SnGeHfO₆ (space group P312)
functional: DFT-PBEsol
conventional cell volume (9 atoms): 100.8 Å³

Ca₂CdZn₂Te₅ (space group I4̄m2)
functional: MS-PBEl
conventional cell volume (Z = 2): 729.2 Å³

KLaO₂ (space group R3̄m)
functional: rSCAN
conventional cell volume (hexagonal axes): 221.5 Å³
number of atoms in the cell: 12

niobium disulfide (space group P3̄m1)
functional: PBE+D3(BJ)
conventional cell volume (Z = 1): 54.56 Å³
volume per atom: 18.19 Å³

Pt₃O₈ (space group R3̄)
functional: DFT-HSE06
conventional cell volume (hexagonal axes, 33 atoms): 344.1 Å³

Cu2CdHfTe4 (space group P-42m)
functional: DFT-r2SCAN
conventional cell volume: 241.2 Å³
number of formula units Z: 1

Zr₃Ta₃Ir₂ (space group Pmm2)
functional: PET-MAD-S 1.6 (machine-learned potential)
conventional cell volume: 145.9 Å³
number of formula units Z: 1
volume per atom: 18.24 Å³

PdNiSi₂ (space group Pmc2₁)
functional: DFT-PBE
conventional cell volume: 109.0 Å³
number of formula units Z: 2

Sr4SnN4 (space group P-1)
functional: DFT-r2SCAN
conventional cell volume: 347.9 Å³
number of atoms in the cell: 18
volume per atom: 19.33 Å³

LiMnF₆ (space group R3̄)
functional: r2SCAN+rVV10
conventional cell volume (hexagonal axes): 256.3 Å³
number of formula units Z: 3
volume per atom: 10.68 Å³

BiGaZrO₅ (space group Pbam)
functional: r2SCAN+rVV10
conventional cell volume: 411.2 Å³
number of formula units Z: 4

Cd2YBiO6 (space group R3)
functional: DFT (LDA)
conventional cell volume (hexagonal axes): 404.9 Å³
number of atoms in the cell: 30